Computed values

When Cu₂GaInTe₄ [I4̄, No. 82] is calculated with r2SCAN meta-GGA, the unit-cell volume is 461.0 Å³, the number of formula units Z is 2 and the volume per atom is 28.81 Å³. We ran DFT (PBEsol) on BCIn₂Ni₄Rh₂ [I4/mmm, No. 139] and found that its cell volume (20 atoms) is 243.3 Å³. We ran r2SCAN meta-GGA on Al₂IrPt₂ [C2/m, No. 12] and found that its cell volume (10 atoms) is 151.1 Å³. When MoFe2GaN [P4/mmm] is calculated with mBEEF, the unit-cell volume (5 atoms) is 58.52 Å³ and the volume per atom is 11.70 Å³. We ran DFT (PBEsol) on Ba₂OP₂Sc₂ [I4/mmm, No. 139] and found that its unit cell volume (14 atoms) is 368.2 Å³. When Mo₂Ta₃W₄ [P3̄m1, No. 164] is calculated with vdW-DF-C09, the volume of the unit cell (Z = 1) is 146.4 Å³ and the volume per atom is 16.27 Å³. We ran r²SCAN+U on GaMn₂O₇Sr₂Y [Ima2, No. 46] and found that its volume of the unit cell is 729.6 Å³ and its number of formula units Z is 4. We ran SevenNet-l3i5 (machine-learned potential) on Ag₂AlGaO₄ [P3̄m1, No. 164] and found that its unit cell volume is 95.65 Å³, its number of formula units Z is 1 and its volume per atom is 11.96 Å³. When Al₄NbRuTi₂ [Pmmm, No. 47] is calculated with DFT (PBEsol), the volume of the unit cell (8 atoms) is 122.0 Å³. When GeN₄Sn₂ [Pm, No. 6] is calculated with DFT (PBEsol), the volume of the conventional unit cell is 207.7 Å³, the number of formula units Z is 2 and the volume per atom is 14.83 Å³. When SiS [Cmc21] is calculated with HSE06+D3(BJ), the cell volume (Z = 4) is 170.4 Å³. We ran r2SCAN meta-GGA on Tl4As2O7 [P-3m1] and found that its cell volume V (13 atoms) is 234.8 Å³. We ran DFT (PBEsol) on CrRhGa [P3m1] (remark: doubtful) and found that its cell volume V (Z = 2) is 78.86 Å³. We ran BLYP on EuGeLi₂S₄ [I4̄2m, No. 121] and found that its cell volume is 354.1 Å³, its number of atoms in the cell is 16 and its volume per atom is 22.13 Å³. When InAl6Sb7 [R3m] is calculated with DFT (PBEsol), the volume of the conventional unit cell (hexagonal axes, Z = 3) is 1256 Å³. We ran DFT (PBE) on AsScY [P4/nmm, No. 129] and found that its unit cell volume is 134.2 Å³, its number of formula units Z is 2 and its volume per atom is 22.37 Å³.